First-principles data

With r²SCAN, we obtain for BaNbP₂O₈ (C2/m, #12) (uniaxial strain ε = +2.25% along [100]) a first-shell P bond distance (max.) of 1.551 Å and a mean transverse normal strain of -0.373 %.